Compound, Space group, Functional, Cell volume [Å³], Number of atoms in the cell
tetragonal Ti₃RuRh₂, No. 123, HSEsol, 84.89, 6